Simulation summary

BaHfH₆ (P2/c, monoclinic) | r2SCAN shifted to the HSE06 gap | refractive index n_b at 589 nm 2.19 | refractive index (589 nm, nearly ⊥ bc plane) 2.29 | refractive index at 589 nm at 5° to the c axis 2.36